formula  space group  theory  Eg^dir − Eg (DD-r2SCANH) [eV]
Li2CaO2  P-3m1  DD-r2SCANH  0.24
CaGaAl3ON4  R3m  DD-r2SCANH with spin-orbit coupling  0.00
Cs4GaAlBi4  Pnma  DD-r2SCANH with spin-orbit coupling  0.10
Ti2O(PO4)2  C2/m  DD-r2SCANH  0.11